Simulation summary

| Crystal | Space group | Method | Cell volume [Å³] | Number of formula units Z |
|---|---|---|---|---|
| Cd$_3$LiRbO$_4$ | Cm, monoclinic | MACE-MPA-0+D3(BJ) (machine-learned potential) | 285.1 | 2 |